Simulation summary

| Crystal | Space group | Functional | Result |
|---|---|---|---|
| Ta7In | Cmmm | DFT (PBEsol) | volume of the unit cell (Z = 2) 287.7 Å³ |
| Al5Ta | #129 | vdW-DF-cx | volume of the unit cell 192.1 Å³; number of formula units Z 2 |
| PbMg2I6 | Cm | PBEsol+D3(BJ) | volume of the unit cell (18 atoms) 594.1 Å³; volume per atom 33.01 Å³ |
| YO2 | #12 | DFT (PBEsol) | volume of the unit cell (12 atoms) 151.6 Å³ |
| CsCl-type CdSc | - | DFT (PBEsol) | volume of the unit cell (2 atoms) 42.34 Å³ |
| GePb8C | R3m | HSE12 | volume of the unit cell (hexagonal axes, 30 atoms) 1035 Å³ |
| MnNa2O4 | #227 | DFT (r2SCAN) | volume of the unit cell (56 atoms) 681.5 Å³; volume per atom 12.17 Å³ |
| MnGeP2 | I-42d | BEEF-vdW | volume of the unit cell 335.5 Å³; number of formula units Z 4 |
| Rb2AcNpSe4 | P2/m | r²SCAN+rVV10 | volume of the unit cell 272.0 Å³; number of formula units Z 1; volume per atom 34.00 Å³ |
| B2 CdCa | #221 | DFT (r2SCAN) | volume of the unit cell (Z = 1) 55.62 Å³ |
| PuPtZnO6 | #163 | DFT (r2SCAN) | volume of the unit cell 213.5 Å³; number of formula units Z 2 |
| Ru6Pd | #12 | GFN1-xTB (tight binding) | volume of the unit cell 201.9 Å³; number of atoms in the cell 14 |